Simulation summary

[r2SCAN meta-GGA] tetragonal YNbO4 (space group I41/a): electric field gradient V_zz at Y = -1.78 ×10²¹ V/m², η_Q(Y) = 0.00, electric field gradient V_zz at Nb = 8.32 ×10²¹ V/m², η_Q(Nb) = 0.00, absolute value of the nuclear quadrupole coupling constant of niobium = 64.4 MHz, highest-frequency Nb NQR line = 10.7 MHz
[r2SCAN+rVV10] monoclinic BeCl₁₅K₃Zr₆ (space group C2/c): distance between the nearest beryllium and zirconium atoms = 2.30 Å, distance between the nearest zirconium and chlorine atoms = 2.56 Å, distance between the nearest potassium and chlorine atoms = 3.11 Å